Simulation summary

| Compound | Space group | Case | Theory | Remark | Result | experiment |
|---|---|---|---|---|---|---|
| Zn$_{2}$PtAg | P4/mmm | - | PBEsol | - | lowest optical phonon at the zone centre (negative if imaginary) 71.23 cm⁻¹; resistivity from phonons at 300 K (in the basal plane) 5.671 μΩ cm; resistivity from phonons at 300 K (along c) 3.779 μΩ cm; electron-phonon coupling constant λ 0.205; electrons' mean free path at 300 K 26.03 nm | - |
| indium tellurate | P321 | H$_{i}$ | r2SCAN with HSE06 band edges | - | transition level above valence band (+1/0) 3.06 eV; transition level below conduction band (+1/0) 0.02 eV | - |
| Ag2GaAlSe4 | I-4 | at 300 K | r2SCAN+rVV10 | - | cubic forces at classical thermal displacements percent of harmonic 21; four phonon percent of heat carrying phonons scattering 35; tunnelling percent of conductivity 20 | - |
| tetragonal lithium yttrium fluoride | - | - | revPBE+D3 | the highest of several in any direction | LO phonon at Γ 566 cm⁻¹ | - |
| Hf$_{3}$NiSb$_{7}$ | Pnma | (001) surface, Sb-terminated, with HfNiSb, Sb and Sb beneath | r2SCAN | - | work function 4.59 eV | - |
| Sr$_{3}$In$_{4}$Ge$_{2}$ | C2/m | (110) surface, 17.2 Å film | HSE06 | doubtful: it includes the strain energy of another functional's geometry | surface energy 0.65 J/m² | - |
| Rb2Na2CeSe4 | C2/m | - | r2SCAN | - | r2SCAN gap without the coupling 1.03 eV | - |
| Hg2InF8 | C2/m | - | r2SCAN+rVV10 | - | volume 14.7 Å³ per atom | - |
| CaFeF$_{5}$ | P2$_{1}$/c | - | r2SCAN+U | - | density 3.19 g/cm³; energy above competing phases 15 meV/atom | density 3.22 g/cm³ |
| Li$_{4}$LaCu$_{3}$F$_{12}$ | Im-3 | - | r2SCAN | - | site moments (Cu) 0.55 μB; site moments (F) 0.03 μB | - |
| ScMnCo$_{4}$Sn$_{2}$ | I4$_{1}$/amd | - | PBEsol | - | volume 13.6 Å³ per atom | - |
| Zr4Rh3Ge | Pm | - | r2SCAN | - | electrons per atom (filled shells, Ge 4p) 3.1; band centre from the Fermi level (filled shells, Ge 4p) -3.09 eV | - |
| Hf$_{2}$NiAg | Fm-3m | - | PBEsol | - | lowest optical phonon at the zone centre (negative if imaginary) 63.31 cm⁻¹ | - |
| WNi$_{3}$In$_{2}$ | P4/mmm | - | HSE06 | - | lowest optical phonon at the zone centre (negative if imaginary) 84.79 cm⁻¹ | - |
| Ba2FePaS5 | Cmc21 | - | r2SCAN+rVV10 | - | electrons per atom (filled shells, Ba 5p) 6.0; band centre from the valence band top (filled shells, Ba 5p) -13.12 eV; electrons per atom (filled shells, Fe 3d) 6.5; band centre from the valence band top (filled shells, Fe 3d) -2.84 eV; electrons per atom (filled shells, Pa 6d) 2.8; electrons per atom (filled shells, Pa 5f) 1.7 | - |
| FeAl2TeO8 | Cmmm | at 300 K | r2SCAN+U | - | median free path (heat carriers) 84 nm; median speed (heat carriers) 4.6 km/s; median lifetime (heat carriers) 15 ps | - |